{"formula": "TiCu4Zn", "sg": "Pmmm", "xc": "r²SCAN", "product of resistivity and electron mean free path along the least favourable axis [×10⁻¹⁶ Ω m²]": 12.7}
{"formula": "Cu2Pt5Y2Zn", "sg": "P4/mbm", "xc": "r²SCAN", "4d-projected local density of states at the Fermi level per eV per yttrium atom": 0.39, "5d-projected local density of states at the Fermi level per eV per platinum atom": 0.21, "3d-projected local density of states at the Fermi level per eV per copper atom": 0.075, "3d-projected local density of states at the Fermi level per eV per zinc atom": 0.004}
{"formula": "IrNb14Pt", "sg": "Cmmm", "xc": "r²SCAN", "average Bader volume of Nb [Å3]": 16.8, "average Bader volume of Ir [Å3]": 22.3, "average Bader volume of Pt [Å3]": 22.1}
{"formula": "R-3m PdCoO2(01-12) on P213 CoSi(110)", "xc": "r2SCAN+rVV10", "ideal work of separation [J m-2]": 2.28, "minimum interfacial distance [Å]": 1.73, "ΔΦ (PdCoO2 relative to CoSi) [eV]": -0.10}
{"formula": "zinc blende ZnS", "xc": "PBEsol with ACBN0's U's", "site-averaged ACBN0 Hubbard correction U for the p manifold of the anion with the highest electronegativity [eV]": 4.6}
{"formula": "Ge–Sb–Te glass (35 at.% Ge, 25 at.% Sb and 40 at.% Te)", "xc": "r2SCAN with HSE06's shift", "remark": "a learned potential made the glass; this method failed a lab check: Tauc gap, between like materials", "calculated Tauc optical gap [eV]": 0.263}
{"formula": "BaGePd2", "sg": "P6_3/mmc", "case": "(11-20) slab, 6.6 Å thin film", "xc": "r²SCAN", "mean nearest-neighbor separation [Å]": 2.681, "separation of the film's two opposite outermost atomic planes [Å]": 4.856, "shortest interatomic distance [Å]": 2.481}
{"formula": "NiSn(PO4)2", "sg": "P21/m", "xc": "HSE06", "largest sphere-integrated Ni moment magnitude [μ_B]": 1.73}